Computed values

r2SCAN meta-GGA predicts that substitutional Al at the SiO2/Si(110) interface, Si site, graded interface model (1.59×10¹⁴ atoms/cm²) (remark: a nearly equal site gives another shift; includes band bending; an idealized interface; this method failed its lab check) has a dopant-induced potential step at the SiO2/Si interface (positive when SiO2 bands rise relative to Si) of 0.40 eV.